| crystal | space group | system | functional | remark | result | expt. |
|---|---|---|---|---|---|---|
| CaTe2O5 | P2_1/c, monoclinic | - | r2SCAN+D4 | - | static relative permittivity 12.5 | CaTe2O5 (phase not stated): static permittivity = 19.3 (ceramic, at 10 GHz) |
| Sn15TiH64 | P1, triclinic | - | DD-r2SCANH with spin-orbit coupling | - | computed band gap 4.65 eV | - |
| InZn2RhSc4 | R-3m, rhombohedral | - | DFT-r2SCAN | - | ⟨q_Bader⟩(Sc) 1.47 e; ⟨q_Bader⟩(Rh) -2.32 e; ⟨q_Bader⟩(Zn) -1.08 e; ⟨q_Bader⟩(In) -1.40 e | - |
| CoNi2CuN | P4/mmm | - | DFT-r2SCAN | - | Re(ε) at 633 nm -1.3; dielectric loss factor ε″ at 633 nm wavelength 13 | - |
| VCsI3 | P6_3/mmc, hexagonal | - | r2SCAN+U+rVV10 and HSE06 | - | static relative permittivity 6.8 | - |
| RuTiHf2 | P4/mmm, tetragonal | +0.75% (001) biaxial strain | MACE-MPA-0 (machine-learned potential) | - | average volume per atom 18.5 Å3/atom | - |
| IrRh3La2Ge4 | P-4m2, tetragonal | - | DFT-r2SCAN | - | d_NN(Rh–Ge) 2.49 Å; d_NN(Ir–Ge) 2.51 Å; d_NN(La–Rh) 3.26 Å | - |
| RbFeS2O8 | P-3 | N substituting for O (4-fold site), 1 in 24 | PBEsol+DMFT | not the ground state | max. long-lived d moment (PM state) 4.716 μ_B; max. d-shell μ_inst 4.743 μ_B | - |
| monoclinic lanthanum niobate (010) with a cubic scandium trialuminide (100) overlayer | - | - | r2SCAN+rVV10 with HSE06 band edges | this method failed a lab check: a barrier's change between two metals on one substrate | n-SBH 0.531 eV; p-SBH 4.73 eV | - |
| (10-10) ScFeZn2O5 surface | P6_3/mmc, hexagonal | - | r2SCAN+U | - | surface energy σ 1.15 J m⁻² | - |
| PtFeV2 | P4/mmm, tetragonal | - | DFT-r2SCAN | - | interband part of Im ε(ω) at a photon energy of 3 eV 24; interband part of Im ε(ω) at a photon energy of 5 eV 9.7 | - |
| BiGeTe3 | C2/m, monoclinic | calculated at 300 K | r2SCAN+rVV10 | - | 50% thermal conductivity accumulation frequency 35 cm⁻¹; 90% thermal conductivity accumulation frequency 108 cm⁻¹ | - |